Within r²SCAN, CaYNi4 (F-43m, cubic) is found to have a shear modulus of 43.9 GPa, a Young's modulus of 117 GPa, a Poisson ratio of 0.33, a density of 6.71 g/cm³, a hydrostatic bulk modulus of 115 GPa and a universal anisotropy index of 0.26. Within r²SCAN, BaHo2PdO5 (P4/mbm, tetragonal) is found to have a shear modulus of 72.9 GPa, a Young's modulus of 189 GPa, a Poisson ratio of 0.29, a density of 8.84 g/cm³, a hydrostatic bulk modulus of 152 GPa and a universal anisotropy index of 0.31. Within r²SCAN, benavidesite (Pb4MnSb6S14) is found to have a shear modulus of 13.3 GPa, a Young's modulus of 34.6 GPa, a Poisson ratio of 0.30, a density of 5.42 g/cm³, a hydrostatic bulk modulus of 28.2 GPa and a universal anisotropy index of 0.67. In the lab, Pb4MnSb6S14 (P21/c) shows a density of 5.612 g/cm³ (monoclinic, calculated from X-ray cell). SrGaBi (Pnma) was studied in r²SCAN+rVV10, where its shear modulus equals 16.7 GPa, its Young's modulus equals 43.2 GPa, its Poisson ratio equals 0.29, its density equals 6.40 g/cm³, its hydrostatic bulk modulus equals 34.9 GPa and its universal anisotropy index equals 0.79.